Computed values

formula; space group; case; theory; atomic volume [A^3/atom]
LiAgS; Cmme; -; r2SCAN-L; 18.9
LaTiPt2Zn; I-4m2; +1.5% biaxial strain in the (100) plane; SevenNet-l3i5 (machine-learned potential); 20.1